Within DFT (r2SCAN), Ba2Pt4Zn3Ga [#115] is found to have a wavelength (dip in reflectance) of 480 nm and a reflectance (dip in reflectance) of 43 %.
Within DFT (r2SCAN), La2Ir3PdGe4 [#115] is found to have a resistivity times mean free path along worst axis of 53.5 ×10⁻¹⁶ Ω m².
Within DFT (r2SCAN), LaCoIn5 [P4/mmm] is found to have a net magnetic moment of 0.00 μB per atom.
Tm on Cd's site in RbCdCl3 [Pnma] was studied in r2SCAN+rVV10 with HSE06 band edges (remark: further charges may be stable), where its emission width at 300 K (hole capture at charge 0) equals 0.63 eV.
Pt3Zn2Al [#164] was studied in DFT (r2SCAN), where its states at the Fermi level equals 0.39 per eV per atom.
Cs2Gd6N2Te7 [C2/m] was studied in r2SCAN+rVV10, where its energy above hull equals 0.0 meV/atom, its cohesive energy equals 4.93 eV/atom, its density equals 6.26 g/cm³ and its formation energy with spin-orbit coupling equals -1.724 eV/atom.
Y2RuAg [#123] was studied in DFT (r2SCAN), where its volume equals 21.8 Å³ per atom.
the junction between SrTiO3 and SrSn0.75Ti0.25O3 grown on KNbO3(001) was studied in a dielectric-dependent hybrid+SOC (remark: this method failed a lab check: barrier for electrons), where its electron barrier from the first layer into the second equals 1.064 eV.
α-Dy2S3 was studied in DFT (r2SCAN), where its electron density of states mass equals 0.46 m_e, its effective density of conduction states at 300 K equals 7.7e+18 per cm³, its distance to the next conduction band equals 0.89 eV, its hole mass equals 0.76 m_e, its hole density of states mass equals 0.84 m_e and its effective density of valence states at 300 K equals 1.9e+19 per cm³.
Within r2SCAN+D4, LiAgSe [R-3m] is found to have a density of 5.39 g/cm³ and a states at Fermi level of 0.003 per eV per atom.
Within r2SCAN with HSE06 band edges, the point defect C_O in CaFe2O4-type CaCo2O4 (site 4c at 0.3 0.25 0.85, in the growth that favours it most) (remark: further charges may be stable) is found to have a formation energy with Fermi level in mid gap of 5.93 eV.
Within hybrid DFT (HSE06), Ca6TeSe5 [C2/m] is found to have a computed band gap of 2.76 eV.
Within r2SCAN+rVV10, Mo2TeSe3 [#156] (at 600 K) is found to have a lattice thermal conductivity of 13 W/(m K), an isotopically pure lattice thermal conductivity of 13 W/(m K), a lattice thermal conductivity in 100 nm grains of 7.7 W/(m K), a lattice thermal diffusivity of 6.9 mm²/s, an isochoric heat capacity of 1.86 MJ/(m³ K) and a heat capacity weighted anharmonic linewidth percent of frequency of 0.75.
The point defect Cl_O in beta-Al2TiO5 [#63] (site 8f at 0 0.04 0.62) was studied in r2SCAN with HSE06 band edges, where its zero phonon line (hole capture at charge 0) equals 3.86 eV, its relaxation energy (hole capture at charge 0) equals 0.58 eV, its mean phonon energy (hole capture at charge 0) equals 104 meV, its classical barrier to nonradiative capture (hole capture at charge 0) equals 4.67 eV, its emission peak if radiative (hole capture at charge 0) equals 3.28 eV and its emission width at 300 K (hole capture at charge 0) equals 0.59 eV.
Within DFT (r2SCAN), Ca3RhGa3Ge2 [#189] is found to have a reflectance (450 nm) of 49 %, a reflectance (550 nm) of 54 %, a reflectance (633 nm) of 49 % and a reflectance (650 nm) of 48 %.
Within r2SCAN+rVV10, rhombohedral Al2O3 (0001) on orthorhombic BaSiO3 (001) is found to have a work of separation of 1.84 J/m², a shortest distance across of 1.77 Å and an interface dipole of 0.843 eV.
K2In2GeO6 [C2/m] was studied in DFT (r2SCAN), where its electrons per atom (filled shells, Ge 4s) equals 0.7, its band centre from the valence band top (filled shells, Ge 4s) equals -6.67 eV, its electrons per atom (filled shells, Ge 4p) equals 1.0, its band centre from the valence band top (filled shells, Ge 4p) equals -3.63 eV, its electrons per atom (filled shells, O 2p) equals 5.0 and its band centre from the valence band top (filled shells, O 2p) equals -1.85 eV.
Within DFT (r2SCAN), PdCu2 [C2/m] is found to have a permittivity at 633 nm (ε1) of -10 and a permittivity at 633 nm (ε2) of 17.
Within DFT (r2SCAN), Sr2Pt4AgGa3 [P-4m2] is found to have a mean Bader basin volume (Sr) of 17.6 Å³, a mean Bader basin volume (Pt) of 24.9 Å³, a mean Bader basin volume (Ag) of 18.9 Å³ and a mean Bader basin volume (Ga) of 15.0 Å³.
Rb3KAg2Sb2 [Pm] was studied in DFT (r2SCAN), where its r2SCAN gap without the coupling equals 1.47 eV.
Within r2SCAN with HSE06 band edges, Ba on In's site in BaIn2O4 [P21/c] (site 4e at 0.44 0.25 0.45) is found to have a transition level above valence band (+1/-1) of 1.01 eV and a transition level below conduction band (+1/-1) of 1.69 eV.
A Mg_Si-Cu_i pair in alpha-quartz SiO2 was studied in hybrid DFT (HSE06) (remark: Mg_Si–Cu_i can rearrange into a lower defect), where its binding energy (positive if they attract) (Mg_Si(-2) + Cu_i(+1) → Mg_Si–Cu_i(-1)) equals 2.97 eV.
NiInSe2 [#9] was studied in DFT (r2SCAN), where its elastic constant (C46) equals -1.2 GPa.
Lu2TiO5 [#62] was studied in DFT (r2SCAN), where its mean Bader basin volume (Lu) equals 11.9 Å³, its mean Bader basin volume (Ti) equals 7.6 Å³ and its mean Bader basin volume (O) equals 14.2 Å³.
A (001) slab of ScSeS [#12] (10.1 Å film) was studied in DFT (PBEsol), where its surface energy equals 0.34 J/m².
Ba3Mg2Sb4 [#12] was studied in HSE06+SOC, where its undoped conductivity over relaxation time (third, 300 K) equals 0.39 ×10¹⁸ per Ω m s, its undoped conductivity over relaxation time (third, 600 K) equals 0.56 ×10¹⁸ per Ω m s and its undoped conductivity over relaxation time (third, 900 K) equals 0.73 ×10¹⁸ per Ω m s.
Mg2PdIn2 [I4/mmm] was studied in DFT (r2SCAN) (remark: elastically unstable), where its density equals 6.19 g/cm³.
Within PET-OMAD-S (machine-learned potential), Cu2SiSe3 [Cmc21] is found to have a lowest optical phonon at the zone centre (negative if imaginary) of 45.20 cm⁻¹.
Within hybrid DFT (HSE06), ZrVC2 [#194] is found to have a computed band gap of 0.00 eV.
Within r2SCAN shifted to the HSE06 gap, MgTa2S4 [Imm2] is found to have a computed onset above band gap of 1.29 eV, an onset of direct absorption at 10 per μm of 1.95 eV, a direct absorption at 589 nm of 32 per μm and an efficiency of an ideal solar cell 0.5 μm thick by direct absorption of 4.6 %.
Within DFT (r2SCAN), MoFeAs [#62] is found to have a field gradient Vzz (As) of -1.68 ×10²¹ V/m², a field gradient's asymmetry (As) of 0.40, a quadrupole coupling size (As) of 12.6 MHz and a highest NQR line (As) of 6.48 MHz.
Sr2Pd3Ga5 [#72] was studied in DFT (r2SCAN), where its width of hyperbolic range equals 0.00 eV and its mean interband ε2 from 800 to 2500 nm equals 47.